First-principles data

compound & theory & remark & result \\
\hline
hcp Lu(0001)/InSe(0001) (P$\bar{6}$m2) & r²SCAN+rVV10 & this method failed a lab check: work of separation & work per unit area to separate the interface into two free surfaces 2.19 J/m^2 \\
P-3m1 PtSe2(0001) on Fddd TiSi2(010) & r²SCAN+rVV10 & - & work per unit area to separate the interface into two free surfaces 0.74 J/m^2; shortest nearest-neighbour distance across the interface 2.48 Å; interfacial contact potential 0.57 eV \\
L12 CuAu$_3$(100)/orthorhombic Sr$_3$Sn$_2$O$_7$(100) & r²SCAN+rVV10 & this method failed a lab check: work of separation & work per unit area to separate the interface into two free surfaces 1.12 J/m^2 \\
F-43m SiC(110) on R-3m Sb2Te3(0001) & r²SCAN+rVV10 & - & work per unit area to separate the interface into two free surfaces 0.66 J/m^2; shortest nearest-neighbour distance across the interface 2.15 Å; interface dipole (ID) 0.68 eV \\
tetragonal MgF$_2$(101)/orthorhombic YFeO$_3$(110), coincidence cell 2 & r²SCAN+rVV10 & - & work per unit area to separate the interface into two free surfaces 1.41 J/m^2; shortest nearest-neighbour distance across the interface 1.91 Å; interface dipole (ID) 0.651 eV \\
bcc Mo(111)/cubic Li$_2$Te(111) & r²SCAN+rVV10 & this method failed a lab check: work of separation & work per unit area to separate the interface into two free surfaces 1.33 J/m^2 \\
cubic BP(110)/half-Heusler HoAuSn(110) & r²SCAN+rVV10 & - & work per unit area to separate the interface into two free surfaces 1.87 J/m^2; shortest nearest-neighbour distance across the interface 2.42 Å; interface dipole (ID) 1.20 eV \\
C15 NdMg$_2$(100)/monoclinic Ni$_3$Sn$_4$(001) & r²SCAN+rVV10 & - & work per unit area to separate the interface into two free surfaces 2.19 J/m^2; shortest nearest-neighbour distance across the interface 2.57 Å; interfacial contact potential -1.31 eV \\
fcc Pd(111)/Td-WTe$_2$(001) & r²SCAN+rVV10 & - & work per unit area to separate the interface into two free surfaces 1.61 J/m^2; shortest nearest-neighbour distance across the interface 2.59 Å; interfacial contact potential 0.726 eV \\
orthorhombic SrN$_6$(011)/cubic BaSnO$_3$(110) & r²SCAN+rVV10 & - & work per unit area to separate the interface into two free surfaces 1.34 J/m^2; shortest nearest-neighbour distance across the interface 2.38 Å; interface dipole (ID) 0.00730 eV \\
La(001) on Ti-ended Ti2SnC(0001) (211 MAX structure) & r²SCAN+rVV10 & this method failed its lab check & reversible work per unit area to separate the interface into two free surfaces 2.43 J/m^2; effective work of adhesion min(W$_{sep}$, 2γ_metal) 1.68 J/m^2; Young–Dupré contact angle 0 ° \\
zinc-blende AlSb(110)/cubic PbS(110), coincidence cell 3 & r²SCAN+rVV10 & - & work per unit area to separate the interface into two free surfaces 1.18 J/m^2; shortest nearest-neighbour distance across the interface 2.29 Å; interface dipole (ID) 0.811 eV \\